Simulation summary

| Crystal | Space group | Theory | Result |
|---|---|---|---|
| BiP (bismuth monophosphide) | C2/m, monoclinic | r2SCAN+rVV10 | field gradient Vzz (Bi) 16.3 ×10²¹ V/m²; field gradient's asymmetry (Bi) 0.48; quadrupole coupling size (Bi) 167 MHz; highest NQR line (Bi) 27.3 MHz; field gradient Vzz (P) -5.84 ×10²¹ V/m²; field gradient's asymmetry (P) 0.36 |
| SrCa₂InO | P4/mmm, tetragonal | r2SCAN+rVV10 | field gradient Vzz (Sr) -2.47 ×10²¹ V/m²; field gradient's asymmetry (Sr) 0.00; quadrupole coupling size (Sr) 18.2 MHz; highest NQR line (Sr) 3.04 MHz; field gradient Vzz (Ca) -3.82 ×10²¹ V/m²; field gradient's asymmetry (Ca) 0.23 |
| MgGa₁₄Sn | Amm2, orthorhombic | r2SCAN | field gradient Vzz (Mg) 0.54 ×10²¹ V/m²; field gradient's asymmetry (Mg) 0.27; quadrupole coupling size (Mg) 2.59 MHz; highest NQR line (Mg) 0.767 MHz; field gradient Vzz (Sn) -2.78 ×10²¹ V/m²; field gradient's asymmetry (Sn) 0.03 |
| Cu₂HgSnTeSe₃ | Cm, monoclinic | r2SCAN+rVV10 | field gradient Vzz (Cu) -1.03 ×10²¹ V/m²; field gradient's asymmetry (Cu) 0.91; quadrupole coupling size (Cu) 5.49 MHz; highest NQR line (Cu) 3.10 MHz; field gradient Vzz (Sn) -2.45 ×10²¹ V/m²; field gradient's asymmetry (Sn) 0.61 |